- LiGe2N3 (Cmc21), (110) surface: HSE06, as a correction to r2SCAN+rVV10 ionization energy of the lowest-energy surface (HSE06) 6.48 eV, surface electron affinity (EA) from the HSE06 hybrid functional 1.88 eV